Compound & Symmetry & Theory & Result \\
\hline
TlAuSe2 & P4/mbm & HSEsol & unit cell volume (Z = 2) 212.7 Å³ \\
Y2Co2NiB6 & Cmmm, orthorhombic & r²SCAN & volume of the unit cell 228.4 Å³; number of formula units Z 2 \\